Computed values

crystal & space group & system & theory & magnetization M [μ_B/atom] & expt. \\
\hline
rhombohedral LaNiPt$_2$ & R$\bar{3}$m & - & DFT-r2SCAN & 0.11 & - \\
Heusler MnCo2Si & Fm-3m & +4.5% biaxial strain in the (110) plane, other dimensions held & WC & 1.25 & unstrained MnCo2Si (L2_1 Heusler, Fm-3m): saturation moment per atom = 1.25 μB \\
Co3(SeO3)3·H2O & P-1 & - & r²SCAN+U & 0.00 & - \\
cubic PaRu$_3$B & Pm$\bar{3}$m & - & DFT-r2SCAN & 0.00 & - \\